First-principles data

Q: What does r2SCAN give for a rhombohedral GdOF(01$\bar{1}$2) slab (terminated by OF over Gd, from the bulk band edges)?
A: The surface ionization energy is 6.6 eV.

Q: What does r2SCAN+rVV10 give for MgCdZn$_2$Te$_4$ in I$\bar{4}$2m, no. 121?
A: The formation energy is -0.6 eV per atom.

Task: estimate the r2SCAN result for PuNi3-type YNi$_3$ (remark: metallic, and in good metals electrons carry most of the heat).
Answer: bulk over shear modulus 2.42, longitudinal sound speed 5.36 km/s, transverse sound speed 2.77 km/s, mean sound speed 3.10 km/s, Debye temperature 381 K and minimum lattice thermal conductivity 1.0 W/(m K)

Q: What does PBEsol give for TiNbPt$_2$Si$_2$ in Pmc2$_1$, no. 26 (1/1 SL)?
A: The formation energy is -1.0 eV per atom.

Q: What does r2SCAN+rVV10 give for P6/mmm HfB2(10-11) on F-43m AlAs(110)?
A: The shortest distance across is 2.08 Å and the interface dipole is -0.08 eV.

Q: What does HSE06+D3 give for Mg$_2$Al$_2$S$_3$Te$_2$ in P$\bar{3}$m1, no. 164 ((0001) biaxial strain, ε = -2.4%)?
A: The strain normal to the (0001) plane is 0.924 %.

Q: What does r2SCAN, against HSE06's band edges give for the Li interstitial (Li$_\text{i}$) in Mg$_2$GeSiN$_4$ in Pmn2$_1$, no. 31?
A: The defect's donor level, below the conduction-band bottom is 0.54 eV and the defect's deepest level, from the nearer band edge is 0.54 eV.

Q: What does r2SCAN give for Li$_2$Nb$_3$O$_3$ in Cm, no. 8?
A: The density is 6.39 g/cm³, the energy above competing phases is 122 meV/atom, the cohesive energy is 5.74 eV/atom and the states at Fermi level is 0.26 per eV per atom.

Task: estimate the PBEsol result for stannite CuZn$_2$InS$_4$ in I$\bar{4}$2m, no. 121 (uniaxially strained by +2.4% along [110]).
Answer: lowest optical phonon at the zone centre (negative if imaginary) 81.47 cm⁻¹

Q: What does r2SCAN+rVV10 give for CuAl(001)/SnSe(010) (Cmcm) (remark: this method failed a lab check: work of separation)?
A: The work of separation is 1.07 J/m².

Task: estimate the r2SCAN+rVV10 result for SiC(110) (F$\bar{4}$3m)/La$_2$Hf$_2$O$_7$(110).
Answer: work of separation 1.39 J/m², shortest distance across 1.67 Å and interface dipole 1.46 eV

Task: estimate the r2SCAN+SOC result for RbLiZnF$_6$ in P312, no. 149 (in the RbLiHgF$_6$ lattice) (remark: doubtful: a missing or small moment may come from starting with too little spin, or none).
Answer: density of states within about 0.2 eV of the Fermi level 1.210 states/eV per atom